First-principles data

* KCaCO3F (P-6m2, #187): DFT (PBE) cell volume 103.8 Å³, number of formula units Z 1
* K5AuO2Se (P4/mmm): DFT (r2SCAN) unit-cell volume (Z = 1) 254.6 Å³, volume per atom 28.29 Å³
* CsNa2TaSe4 (I-42m, #121): PET-MAD-S 1.6+D3(BJ) (machine-learned potential) unit cell volume (Z = 2) 515.6 Å³
* ordered AlP0.75As0.25 (Amm2, #38): rSCAN conventional cell volume (16 atoms) 337.0 Å³
* Zr3GeO (Cmcm): DFT (PBEsol) unit cell volume 326.7 Å³, number of formula units Z 4
* RhAsSe (P2_13, #198): PET-OMAD-S (machine-learned potential) cell volume 207.7 Å³, number of atoms in the cell 12
* Hf2Ti2Ru (R-3m): MACE-MPA-0 (machine-learned potential) cell volume (hexagonal axes, 15 atoms) 269.2 Å³
* ordered Zn3P0.5As1.5 (R-3m, #166): DFT (PBE) cell volume V (hexagonal axes, 30 atoms) 620.4 Å³
* WAg (Pm-3m, #221): DFT (r2SCAN) unit cell volume (Z = 1) 32.58 Å³
* CaGa3Ge (Cm, #8): DFT (r2SCAN) unit cell volume (Z = 2) 207.2 Å³
* Sb2Ga2Al3As7 (R3m, #160): DFT (LDA) unit cell volume (hexagonal axes, 42 atoms) 1045 Å³, volume per atom 24.87 Å³
* wurtzite LiBr (P6_3mc, #186): r2SCAN+rVV10 unit cell volume (4 atoms) 97.96 Å³, volume per atom 24.49 Å³